Calculated properties

We ran r2SCAN on chalcopyrite copper aluminum diselenide (I-42d) and found that its rms displacement along one axis (Al, 0 K) is 5.2 pm, its rms displacement along one axis (Al, 300 K) is 9.6 pm, its rms displacement along one axis (Cu, 0 K) is 5.4 pm, its rms displacement along one axis (Cu, 300 K) is 13.2 pm, its rms displacement along one axis (Se, 0 K) is 4.2 pm and its rms displacement along one axis (Se, 300 K) is 9.5 pm. We ran r2SCAN on triclinic CeHf3O8 (P1) and found that its rms displacement along one axis (O, 0 K) is 5.4 pm, its rms displacement along one axis (O, 300 K) is 7.4 pm, its rms displacement along one axis (Ce, 0 K) is 2.9 pm, its rms displacement along one axis (Ce, 300 K) is 5.8 pm, its rms displacement along one axis (Hf, 0 K) is 2.7 pm and its rms displacement along one axis (Hf, 300 K) is 5.5 pm. When tetragonal CuInGa4Se8 (P-42m) is calculated with r2SCAN, the rms displacement along one axis (Cu, 0 K) is 5.3 pm, the rms displacement along one axis (Cu, 300 K) is 13.1 pm, the rms displacement along one axis (Ga, 0 K) is 4.4 pm, the rms displacement along one axis (Ga, 300 K) is 10.3 pm, the rms displacement along one axis (Se, 0 K) is 4.3 pm and the rms displacement along one axis (Se, 300 K) is 10.1 pm. When Ag2CdSiS4 (I-42m) is calculated with r2SCAN, the rms displacement along one axis (Cd, 0 K) is 4.8 pm and the rms displacement along one axis (Cd, 300 K) is 14.1 pm. When tetragonal Ag2ZnSnTe4 (I-4) is calculated with r2SCAN, the rms displacement along one axis (Te, 0 K) is 4.2 pm and the rms displacement along one axis (Te, 300 K) is 13.0 pm.